* GePN3 (P21): DFT-r2SCAN ion-clamped dielectric constant (r²SCAN) 4.36
* CuHg2AlTe4 (Pmn21, #31): DFT-r2SCAN ion-clamped dielectric constant (r²SCAN) 10.68